Calculated properties

ScNiSn (P63mc)
functional: DFT-r2SCAN
bulk modulus B0: 100 GPa